Within DFT (r2SCAN), LaS3Se3Tm3 (space group I213, No. 199) is found to have a formation energy from the elements of -2.27 eV per atom.
Ca2Bi3 (space group Immm) was studied in r²SCAN+rVV10 (remark: metallic, and in good metals electrons carry most of the heat), where its ratio of bulk modulus to shear modulus equals 2.54, its longitudinal sound velocity equals 2.98 km s⁻¹, its shear wave velocity equals 1.51 km s⁻¹, its mean sound velocity v_m equals 1.69 km s⁻¹, its θ_Debye equals 159 K and its minimum lattice thermal conductivity κ_min equals 0.33 W/m·K.
Within PET-OMAD-S (machine-learned potential), AlNbW2 (space group P42/mmc, No. 131) is found to have an elastic modulus C44 of 84.94 GPa, a Poisson's ratio (Hill) of 0.288, a longitudinal wave speed c_L in a polycrystal of 5.202 km s⁻¹, a v_t (polycrystal) of 2.837 km s⁻¹ and a Θ_D (elastic) of 376.1 K.
Within DFT (LDA), Na2MgHgF6 (space group R3) (-1% uniaxial strain along [1-100]) is found to have a strain-induced change in total energy of 0.232 meV per atom and a uniaxial normal stress (compression negative) of -0.588 GPa.